First-principles data

We ran r2SCAN+rVV10 with HSE06 band edges on a H vacancy in lithium borohydride monoammoniate (Li(NH3)BH4) (Pnma, orthorhombic) (Wyckoff site 4c, atomic coordinates 0.26, 0.25, 0.95) and found that its zero phonon line (hole capture at charge 0) is 4.48 eV, its relaxation energy (hole capture at charge 0) is 2.48 eV, its mean phonon energy (hole capture at charge 0) is 54 meV, its lower bound on the Huang Rhys factor (hole capture at charge 0) is 46.0, its classical barrier to nonradiative capture (hole capture at charge 0) is 0.40 eV and its emission peak if radiative (hole capture at charge 0) is 2.00 eV.
We ran r2SCAN with HSE06 band edges on Cl incorporated on the O sublattice in Nb2O2(SO4)3 (Pna2_1, orthorhombic) (position 4a, x/a = 0.12, y/b = 0.65, z/c = 0.23) (remark: further charges may be stable) and found that its zero phonon line (hole capture at charge 0) is 3.47 eV, its relaxation energy (hole capture at charge 0) is 0.82 eV, its mean phonon energy (hole capture at charge 0) is 100 meV, its lower bound on the Huang Rhys factor (hole capture at charge 0) is 8.2, its classical barrier to nonradiative capture (hole capture at charge 0) is 2.13 eV and its emission peak if radiative (hole capture at charge 0) is 2.65 eV.
When an Ag vacancy in AgAlGe2O6 (C2/c, monoclinic) is calculated with r2SCAN with HSE06 band edges (remark: further charges may be stable), the zero phonon line (electron capture at charge 0) is 1.87 eV, the relaxation energy (electron capture at charge 0) is 0.87 eV, the mean phonon energy (electron capture at charge 0) is 67 meV, the lower bound on the Huang Rhys factor (electron capture at charge 0) is 13.0, the classical barrier to nonradiative capture (electron capture at charge 0) is 0.29 eV and the emission peak if radiative (electron capture at charge 0) is 1.00 eV.
When I on Te's site in Ba2Ge2Te5 (Pna21) (site 4a at 0.08 0.7 0.55) is calculated with r2SCAN+rVV10 with HSE06 band edges, the zero phonon line (hole capture at charge 0) is 1.08 eV, the relaxation energy (hole capture at charge 0) is 0.26 eV, the mean phonon energy (hole capture at charge 0) is 13 meV, the lower bound on the Huang Rhys factor (hole capture at charge 0) is 20.5, the classical barrier to nonradiative capture (hole capture at charge 0) is 0.65 eV and the emission peak if radiative (hole capture at charge 0) is 0.82 eV.